Task: estimate the r²SCAN + SOC result for pyrite-type zinc diselenide (remark: The undoped crystal's own electrons and holes change the coefficient by 10 μV/K or more up to 10¹⁸ per cm³ at 900 K, and the second set's often at heavier doping and lower temperature too. Those values hang on the gap, and on giving electrons and holes the same relaxation time. r2SCAN usually makes a gap too narrow. HSE06 gives these bands a gap of 1.64 eV).
Answer: undoped electrical conductivity over relaxation time at 600 K 0.00032 ×10¹⁸ per Ω m s and undoped electrical conductivity over relaxation time at 900 K 0.022 ×10¹⁸ per Ω m s

Q: What does HSE06 + SOC give for holes in HfTi2N4 (space group Cmcm)?
A: The S (300 K, doping 1e+18 cm⁻³) is -10 μV K⁻¹, the S (300 K, doping 1e+19 cm⁻³) is -7 μV K⁻¹, the S (300 K, doping 1e+20 cm⁻³) is 20 μV K⁻¹ and the S (300 K, doping 1e+21 cm⁻³) is 29 μV K⁻¹.

In experiments on Al2O3 (corundum, R-3c), the size of the birefringence is 0.008 (ruby and sapphire varieties). In experiments on Al2O3 (phase not stated), the electronic permittivity is 3.13 (square of refractive index). In experiments on Al2O3 (sapphire, R-3c), the refractive index is 1.7 (approximate).
Q: What does HSE06 give for bixbyite Al2O3 (space group Ia-3)?
A: The electronic dielectric constant is 3.01, the optical index n is 1.74, the refractive index anisotropy (Δn) is 0.000, the normal-incidence reflectance below the band gap is 0.072 and the electronic polarizability is 4.20 Å³ per formula unit.

Task: estimate the r2SCAN result for triclinic BiZn$_2$VO$_6$ (space group P$\bar{1}$) (300 K).
Answer: a-axis κ$_{ph}$ within one 100 nm crystallite 1.5 W/mK, phonon thermal conductivity in the b direction inside one 100 nm grain 1.6 W/mK and phonon thermal conductivity in the c direction inside one 100 nm grain 1.2 W/mK

Task: estimate the r2SCAN result for TiMoRh6 (space group P4/mmm).
Answer: heat of formation -0.48 eV atom⁻¹

Q: What does HSE06 + SOC give for electrons in tetragonal strontium stannate (space group I4/mcm)?
A: The S (900 K, doping 1e+18 cm⁻³) is -480 μV K⁻¹, the S (900 K, doping 1e+19 cm⁻³) is -285 μV K⁻¹ and the S (900 K, doping 1e+20 cm⁻³) is -115 μV K⁻¹.

Task: estimate the r²SCAN+U result for rhombohedral MnZr(BO$_3$)$_2$ (space group R$\bar{3}$).
Answer: compression modulus 147 GPa

Task: estimate the r2SCAN result for Sr2CaWO6 (space group Pmmn).
Answer: mass density 5.77 g/cc

Q: What does r2SCAN give for tetragonal BaMgAlSi$_2$ (space group I$\bar{4}$m2) (remark: metallic, and in good metals electrons carry most of the heat)?
A: The B/G ratio is 1.50, the longitudinal elastic wave velocity (v$_l$) is 5.31 km/s, the transverse acoustic velocity is 3.16 km/s, the Debye-averaged speed of sound is 3.50 km/s, the Debye temperature θ$_D$ is 368 K and the κ$_L$,min is 0.81 W/mK.

Task: estimate the r²SCAN+rVV10 result for C18H10CuN4O4 (space group P-1).
Answer: elastic constant C$_{45}$ -7.2 GPa, elastic constant C$_{46}$ -1.6 GPa and elastic constant C$_{56}$ 1.9 GPa

Task: estimate the LDA result for tetragonal ordered Ti$_{0.5}$Zr$_{0.5}$WSi (space group I4mm).
Answer: near-Fermi-level density of states (DOS, window half-width ≈ 0.2 eV) 0.515 states/eV per atom

Q: What does r²SCAN+U give for 2H-barium cobaltite (space group P6$_3$/mmc) (remark: has imaginary modes; without LO-TO splitting)?
A: The highest Γ-point phonon frequency is 655 cm-1.

Q: What does r2SCAN give for Hf2Ti3Fe2 (space group C2/m)?
A: The Fermi-level density of states g(E$_F$) in the presence of SOC is 1.01 per eV per atom and the cohesive energy including spin-orbit coupling is 5.07 eV atom⁻¹.

Q: What does MACE-MPA-0 (machine-learned potential) give for hexagonal Hf$_4$AuHgC$_2$ (space group P$\bar{6}$m2)?
A: The compression modulus is 142 GPa.

Task: estimate the r²SCAN+rVV10 result for monoclinic RbAcHgSe$_3$ (space group P2$_1$/m).
Answer: energy above the convex hull 29 meV per atom, cohesive energy 3.72 eV atom⁻¹, mass density 6.60 g/cc and SOC-corrected formation energy -1.464 eV atom⁻¹

Task: estimate the r²SCAN+rVV10 result for a (11$\bar{2}$0)-oriented rhombohedral PtNi$_2$Si$_3$ surface (space group R3m) (5.6-Å-thick slab) (remark: doubtful: the cells may differ in a second way, such as a distortion that only some of them made, so their differences needn't come from the stated change).
Answer: work function 4.99 eV

Q: What does r2SCAN give for hexagonal Zr$_4$GaC$_2$As (space group P$\bar{6}$m2)?
A: The N(E$_F$) is 0.42 per eV per atom.

Q: What does r²SCAN shifted to the HSE06 gap give for tetragonal Ba$_2$CuScO$_4$ (space group P4/mmm)?
A: The ordinary refractive index at 589 nm is 2.09 and the refractive index n$_c$ at 589 nm is 2.11.

Q: What does PBE0 give for substitutional La on the Hf site complexed with substitutional Lu on the Hf site in monoclinic hafnium oxide (space group P2$_1$/c) (remark: the host may rearrange around La_Hf–Lu_Hf(0))?
A: The association energy (positive = bound) for La$_{\mathrm{Hf}}^{0}$ + Lu$_{\mathrm{Hf}}^{0}$ ⇌ (La$_{\mathrm{Hf}}$–Lu$_{\mathrm{Hf}}$)$^{0}$ is 0.96 eV.

Q: What does r²SCAN + SOC give for holes in MnP4 (space group Cc) (remark: The undoped crystal's own electrons and holes change the coefficient by 10 μV/K or more up to 10¹⁸ per cm³ at 600 K and up to 10¹⁹ at 900 K, and the second set's often at heavier doping and lower temperature too. Those values hang on the gap, and on giving electrons and holes the same relaxation time. r2SCAN usually makes a gap too narrow. HSE06 gives these bands a gap of 1.70 eV)?
A: The S (600 K, doping 1e+18 cm⁻³) is 581 μV K⁻¹, the S (600 K, doping 1e+19 cm⁻³) is 472 μV K⁻¹, the S (600 K, doping 1e+20 cm⁻³) is 282 μV K⁻¹ and the S (600 K, doping 1e+21 cm⁻³) is 135 μV K⁻¹.

Task: estimate the r2SCAN result for monoclinic LiRu$_3$O$_8$ (space group P2$_1$/c).
Answer: conduction-band density-of-states effective mass 12 m0, 300 K effective density of conduction-band states N$_C$ 1.1e+21 cm^-3, energy difference from the first conduction band to the next with the same spin 0.00 eV, m$_h$ 2.2 m0, m$_h$* (DOS) 4.0 m0 and effective density of states for holes at room temperature 2e+20 cm^-3

Task: estimate the r2SCAN result for trigonal BaSbAsO$_6$ (space group P312).
Answer: powder d$_{eff}$ 0.81 pm/V, max. d$_{SHG}$ (all polarizations parallel) 1.18 pm/V and Miller coefficient 0.068 pm/V

Task: estimate the Boltzmann equation in r²SCAN+U result for BaMn2O(PO4)2 (space group C2) (remark: without scattering by spins).
Answer: r2SCAN+U Boltzmann-transport phonon thermal conductivity anisotropy factor (highest/lowest direction) at room temperature 3.65, smallest principal value of the lattice thermal conductivity tensor at room temperature from the Boltzmann transport equation with r²SCAN+U 1.14 W/mK and κ$_l$,avg at room temperature from r²SCAN+U 2.67 W/mK

Q: What does HSE06 + SOC give for holes in tetragonal Ba$_2$S$_3$ (space group I4$_1$md)?
A: The maximum PF/τ at room temperature is 14 ×10¹⁰ W/(m K² s), the maximum PF/τ at 600 K is 23 ×10¹⁰ W/(m K² s) and the maximum PF/τ at 900 K is 26 ×10¹⁰ W/(m K² s).